DFT results

With EV93, we obtain for Ba2Cu2CoO2S2 (space group I4/mmm) (pressure: 12 GPa) a net magnetization of 0.19 μ_B/atom.
With r²SCANh, we obtain for AgBS2 (space group I-42d) a net magnetization of 0.00 μ_B/atom.
Calculations on K2CrBr4 (space group P4/mmm) with r²SCAN+U+rVV10 yield a net magnetization of 0.00 μ_B/atom.
With r²SCAN+rVV10, we obtain for TlNiUTe3 (space group Cmcm) a net magnetization of 0.00 μ_B/atom.
With hybrid DFT (HSE06), we obtain for SiB2O5 (space group P21) a net magnetization of 0.00 μ_B/atom.
Calculations on CsInTe2 (space group I4/mcm) with r²SCAN+rVV10 yield a net magnetization of 0.00 μ_B/atom.
With r²SCAN+rVV10, we obtain for KTcN2 (space group Cmce) a net magnetization of 0.00 μ_B/atom.
Calculations on K2Li2SrBi2 (space group R-3m) with HSE06+D3 yield a net magnetization of 0.00 μ_B/atom.
Calculations on Sc3Pd20Ge6 (space group Fm-3m) with DFT (r2SCAN) yield a net magnetization of 0.00 μ_B/atom.
Calculations on MnPd2 (space group C2/m) with DFT (r2SCAN) (remark: not the ground state) yield a net magnetization of 1.56 μ_B/atom.
With r²SCAN+U, we obtain for Na2VSiO4(CO3) (space group P21/m) a net magnetization of 0.08 μ_B/atom.
With r²SCAN+rVV10, we obtain for Cd3Pd(H2PO3)8·4H2O (space group P1) (remark: the magnetic order is undecided) a net magnetization of 0.03 μ_B/atom.
Calculations on Ni6ZnGe (space group P-6m2) with v2-sregTM yield a net magnetization of 0.19 μ_B/atom.
Calculations on Ag15CuTaP15N32 (space group I-4) with r²SCANh yield a net magnetization of 0.00 μ_B/atom.
With DFT (r2SCAN), we obtain for Ti2Au3 (space group P4/nmm) a net magnetization of 0.10 μ_B/atom.
With r²SCAN+D3(BJ)+SOC, we obtain for VWS3Se (space group P3m1) a net magnetization of 0.16 μ_B/atom.
Calculations on V5W3O20 (space group P1) with r²SCAN+U yield a net magnetization of 0.11 μ_B/atom.
Calculations on Ca3UZr2P6 (space group C2/m) with DFT (r2SCAN) yield a net magnetization of 0.00 μ_B/atom.
With r²SCAN+U, we obtain for Cs2RbNpCl6 (space group P21/c) a net magnetization of 0.40 μ_B/atom.
With PBEsol+SOC, we obtain for Pu2Pt2Ge (space group P4/mbm) (remark: not the ground state) a net magnetization of 1.81 μ_B/atom.
Calculations on CuPtO2 (space group Pmmm) with DFT (r2SCAN) yield a net magnetization of 0.00 μ_B/atom.
Calculations on Fe2Pt5Ga (space group Pbam) with DFT (r2SCAN) yield a net magnetization of 0.00 μ_B/atom.
With r²SCAN+rVV10, we obtain for Fe2ZrS7 (space group Pm) a net magnetization of 0.00 μ_B/atom.
Calculations on GdFe3(BO3)4 (space group R32) with revPBE+D3 (remark: D3 may have made this false; in its own antiferromagnetic order) yield a net magnetization of 0.00 μ_B/atom.
With r²SCAN+U, we obtain for Ba2CrSnO6 (space group I4/mmm) a net magnetization of 0.00 μ_B/atom.
Calculations on Cu2Mn3TiS8 (space group R-3m) with DFT (r2SCAN) yield a net magnetization of 0.79 μ_B/atom.
With DFT (PBEsol), we obtain for V2ZnB3 (space group Cmcm) a net magnetization of 0.00 μ_B/atom.
With DFT (r2SCAN), we obtain for EuNH (space group Pnma) a net magnetization of 2.33 μ_B/atom.
With DFT (r2SCAN), we obtain for RbPt4Si4 (space group I4/m) a net magnetization of 0.00 μ_B/atom.
With hybrid DFT (HSE06), we obtain for HgZn26O27 (space group F-43m) a net magnetization of 0.00 μ_B/atom.
Calculations on ordered Zr0.5Ti0.5RuN2 (space group Pmmm) with DFT (r2SCAN) yield a net magnetization of 0.11 μ_B/atom.
Calculations on cubic hafnium oxide (space group Fm-3m) with DFT (r2SCAN) yield a net magnetization of 0.00 μ_B/atom.